Simulation summary

## Mg2ScNbN4 in P2/m, electrons
HSE06+SOC results
Seebeck coefficient at 600 K (doping 1e+18 per cm³): -484 μV/K
Seebeck coefficient at 600 K (doping 1e+19 per cm³): -290 μV/K
Seebeck coefficient at 600 K (doping 1e+20 per cm³): -125 μV/K

## Ba₂AgCuS₂F₂ in P4̄m2, hole transport
r2SCAN+SOC results
Seebeck coefficient at 600 K (doping 1e+18 per cm³): 710 μV/K
Seebeck coefficient at 600 K (doping 1e+19 per cm³): 511 μV/K
Seebeck coefficient at 600 K (doping 1e+20 per cm³): 313 μV/K
Seebeck coefficient at 600 K (doping 1e+21 per cm³): 119 μV/K